Computed values

orthorhombic MgS2TeZn2 (#44) by MACE-MPA-0 (machine-learned potential) → conventional cell volume 291.6 Å³, number of formula units Z 2, volume per atom 24.30 Å³
rhombohedral CaGaSSb (#160) by PET-OMat-S (machine-learned potential) → unit cell volume (hexagonal axes, 12 atoms) 374.9 Å³, volume per atom 31.24 Å³
Ti2CN (Cmmm) by r²SCAN → cell volume V (24 atoms) 235.8 Å³
monoclinic nickel tungsten sulfide (NiWS4) (#13) by HSE06 → unit cell volume 193.8 Å³, number of formula units Z 2
rhombohedral ClCsO3 (#160) by r²SCAN → unit cell volume (hexagonal axes) 291.3 Å³, number of atoms in the cell 15
Sn5GeSi4C2 (Cm) by PBEsol → unit cell volume 516.6 Å³, number of formula units Z 2
orthorhombic AsClO2Pb (#19) by r²SCAN → unit cell volume (40 atoms) 801.2 Å³
tetragonal barium iron oxide (Ba4FeO5) (#115) by r2SCAN+U → conventional cell volume (Z = 2) 383.0 Å³, volume per atom 19.15 Å³
KZnAs (P-6m2) by vdW-DF3-opt2 → volume of the conventional unit cell 77.83 Å³, number of atoms in the cell 3, volume per atom 25.94 Å³
hexagonal tantalum ruthenium nitride (TaRuN2) (#174) by PBEsol → unit cell volume 130.6 Å³, number of atoms in the cell 12
trigonal intermetallic Zr2ScAl9 (#164) by r²SCAN → cell volume V 204.3 Å³, number of atoms in the cell 12
tetragonal Ba3BeN2Se (#123) by mBEEF → conventional cell volume 181.1 Å³, number of formula units Z 1
monoclinic radium lutetium copper selenide (RaLuCuSe3) (#11) by r²SCAN → unit cell volume 328.2 Å³, number of formula units Z 2, volume per atom 27.35 Å³
hexagonal aluminum diboride (#191) by r²SCAN → unit cell volume (3 atoms) 25.38 Å³
rhombohedral lanthanum indium hydride (LaInH6) (#148) by r2SCANh → unit-cell volume (hexagonal axes) 254.2 Å³, number of formula units Z 3
hexagonal molybdenum mononitride (#194) by r²SCAN → volume of the unit cell 80.14 Å³, number of formula units Z 4
orthorhombic intermetallic HfTi2Ru (#71) by r²SCAN → volume of the unit cell (Z = 2) 135.8 Å³
monoclinic intermetallic MgCd2Sc6In3 (#12) by PET-MAD-S 1.6 (machine-learned potential) → unit-cell volume 532.5 Å³, number of atoms in the cell 24
Pt2B (P63/mmc) by MACE-MPA-0 (machine-learned potential) → cell volume V 79.05 Å³, number of formula units Z 2, volume per atom 13.18 Å³
CaRuO3 (Pnma) by r²SCAN → unit-cell volume 226.7 Å³, number of atoms in the cell 20
cubic intermetallic ScTaReZn (#216) by MACE-MPA-0 (machine-learned potential) → cell volume V (Z = 4) 261.8 Å³
monoclinic H3Li3N2 (#6) by PBEsol → unit cell volume 63.91 Å³, number of formula units Z 1, volume per atom 7.989 Å³
Cu2BiSbTe4 (P21/m) by PBE+D3(BJ) → unit cell volume (16 atoms) 456.8 Å³
tetragonal intermetallic AlCu (#123) by PBEsol → volume of the unit cell 26.03 Å³, number of atoms in the cell 2
PdAl (R-3m) by PBEsol → unit cell volume (hexagonal axes, Z = 3) 84.53 Å³
tetragonal intermetallic NiAgIn4 (#123) by HSE06 → volume of the conventional unit cell (Z = 1) 130.5 Å³, volume per atom 21.75 Å³
rhombohedral cadmium mercury magnesium sulfide (CdHgMg5S7) (#160) by PBEsol → unit cell volume (hexagonal axes) 976.8 Å³, number of atoms in the cell 42, volume per atom 23.26 Å³
rhombohedral lanthanum platinum silicide (LaPt2Si) (#166) by PET-OMAD-S (machine-learned potential) → unit-cell volume (hexagonal axes) 239.6 Å³, number of formula units Z 3, volume per atom 19.97 Å³
Ta3Au (P4/nmm) by revTPSS → unit cell volume (8 atoms) 139.2 Å³
monoclinic barium calcium tantalum selenide (Ba2CaTaSe6) (#12) by PBEsol → volume of the conventional unit cell 559.5 Å³, number of atoms in the cell 20, volume per atom 27.97 Å³
monoclinic gallium ruthenium oxide (GaRuO4) (#14) by HSE06 → cell volume (12 atoms) 123.2 Å³, volume per atom 10.27 Å³
monoclinic europium molybdenum boride (EuMoB3) (#11) by PBE+U → unit-cell volume 120.1 Å³, number of atoms in the cell 10